Ba3SrTa2Se9 (P-3m1) was studied in DFT (r2SCAN), where its cell volume (15 atoms) equals 469.3 Å³.
Within DFT (r2SCAN), gadolinium ditelluride (GdTe2) (P4/nmm) is found to have a cell volume of 178.8 Å³ and a number of formula units Z of 2.
Within DFT (r2SCAN), K4In3RuO8 (R-3m) is found to have a cell volume (hexagonal axes, 48 atoms) of 675.4 Å³.
yttrium sesquioxide (Y2O3) (R-3c) was studied in DFT (PBE), where its cell volume (hexagonal axes) equals 440.2 Å³ and its number of atoms in the cell equals 30.
Within DFT (LDA), Sr2Cu3S5 (Immm) is found to have a cell volume of 381.0 Å³ and a number of atoms in the cell of 20.
Within r²SCAN+rVV10, Mg10Al3O4(NH)2(CN2)8F (R3m) is found to have a cell volume (hexagonal axes) of 1438 Å³ and a number of formula units Z of 3.
CrFe5Rh6 (Immm) was studied in DFT (r2SCAN), where its cell volume equals 324.2 Å³ and its number of atoms in the cell equals 24.
LaYRu (P-62m) was studied in DFT (r2SCAN), where its cell volume (9 atoms) equals 230.0 Å³.
Within DFT (PBEsol), BaCdNH (P63mc) is found to have a cell volume (8 atoms) of 146.8 Å³.
Within DFT (LDA), Pb6C5Ge (P3m1) is found to have a cell volume of 234.8 Å³ and a number of formula units Z of 1.
AlMo (Cmmm) was studied in DFT (r2SCAN), where its cell volume equals 187.3 Å³ and its number of atoms in the cell equals 12.
AuCd (P63/mmc) was studied in PBE+D3(BJ), where its cell volume equals 87.83 Å³, its number of formula units Z equals 2 and its volume per atom equals 21.96 Å³.
BiInSe3 (Pnma) was studied in r²SCAN+rVV10, where its cell volume (Z = 4) equals 547.0 Å³.
Within DFT (r2SCAN), Ga2TeS (P4/mmm) is found to have a cell volume of 87.01 Å³ and a number of atoms in the cell of 4.
V3Mo3Si2 (R32) was studied in DFT (r2SCAN), where its cell volume (hexagonal axes) equals 326.6 Å³, its number of formula units Z equals 3 and its volume per atom equals 13.61 Å³.
Ba2Ca2Sb2Se (I4/mmm) was studied in hybrid DFT (HSE06), where its cell volume equals 520.7 Å³ and its number of atoms in the cell equals 14.
Within DFT (r2SCAN), Ti4AlCO2 (P63/mmc) is found to have a cell volume of 183.4 Å³, a number of formula units Z of 2 and a volume per atom of 11.46 Å³.
Within rev-vdW-DF2, BaPdInSn (R3m) is found to have a cell volume (hexagonal axes) of 360.9 Å³ and a number of formula units Z of 3.
Within hybrid DFT (HSE06), Pb7Bi4Se13 (C2/m) is found to have a cell volume of 1428 Å³, a number of formula units Z of 2 and a volume per atom of 29.75 Å³.
Ga2AlSe2S2 (R-3m) was studied in r²SCAN+rVV10, where its cell volume (hexagonal axes, 42 atoms) equals 926.1 Å³.
Within PET-MAD-S 1.6 (machine-learned potential), SrSnS3 (R3m) is found to have a cell volume (hexagonal axes, 15 atoms) of 363.5 Å³.
Within r²SCAN+U+rVV10, PdSc4O8 (Cmmm) is found to have a cell volume of 279.5 Å³ and a number of formula units Z of 2.
Within DFT (r2SCAN), LiAg2 (I4/mmm) is found to have a cell volume of 98.46 Å³, a number of atoms in the cell of 6 and a volume per atom of 16.41 Å³.
Within DFT (r2SCAN), MgCd5S4Se2 (Cm) is found to have a cell volume of 625.5 Å³ and a number of atoms in the cell of 24.